Computed values

Zn2CdMgSe4 (space group I-42m), electrons
functional: r2SCAN + SOC
Seebeck coefficient at 900 K (doping 1e+18 per cm³): -399 μV/K
Seebeck coefficient at 900 K (doping 1e+19 per cm³): -210 μV/K
Seebeck coefficient at 900 K (doping 1e+20 per cm³): -73 μV/K